RuPS in P21/c, S vacancy by HSE06 -> transition level below conduction band (+2/+1) 0.97 eV, transition level above valence band (+1/0) 0.56 eV, transition level below conduction band (+1/0) 0.68 eV, transition level above valence band (0/-1) 0.86 eV, transition level below conduction band (0/-1) 0.38 eV